Calculated properties

According to r2SCAN+rVV10, amorphous As13Se87 (remark: a learned potential made the glass) has a constant-volume specific heat (harmonic approximation, 100 K) of 0.230 kJ/(kg K), a constant-volume specific heat (harmonic approximation, 150 K) of 0.269 kJ/(kg K), a constant-volume specific heat (harmonic approximation, 200 K) of 0.287 kJ/(kg K), a constant-volume specific heat (harmonic approximation, 250 K) of 0.297 kJ/(kg K), a constant-volume specific heat (harmonic approximation, 300 K) of 0.303 kJ/(kg K) and a constant-volume specific heat (harmonic approximation, 400 K) of 0.310 kJ/(kg K).